Compound, Space group, System, Functional, Result
VRh2Al2, "P4mm, #99", -, r²SCAN, formation energy per atom -0.93 eV/atom
Mn3Ni4Al, "Im-3m, #229", "double counting: fixed, kelvin: 600", "PBEsol+DMFT at 600 K with a fixed double counting, paramagnetic", band gap of the paramagnetic state from DMFT 0.0 eV; largest dynamically screened local magnetic moment along a single axis in the paramagnetic phase (DMFT) 3.6 μB; largest instantaneous local magnetic moment along one axis from DMFT 3.73 μB